* CdFeOS (R3m): DFT (PBEsol) conventional cell volume (hexagonal axes) 167.2 Å³, number of atoms in the cell 12